* pseudo-hollandite TlCr₅Se₈: r2SCAN incompressibility 53 GPa